{"formula": "Ga3 In1 Se3 Te1", "sg": "P3m1", "case": "point defect Bi_Te, substitution level 1/4", "xc": "r2SCAN+rVV10", "remark": "doubtful: it includes the strain energy of another functional's geometry", "ΔE_sub [eV]": 1.5}
{"formula": "indium antimonide (InSb)", "sg": "P3m1", "case": "point defect Ge_Sb, substitution level 1/18", "xc": "r2SCAN meta-GGA", "remark": "doubtful", "ΔE_sub [eV]": 0.8}